r2SCAN meta-GGA gives MgZrRu6B (F-43m) a cell volume of 508.7 Å³ and a number of formula units Z of 4.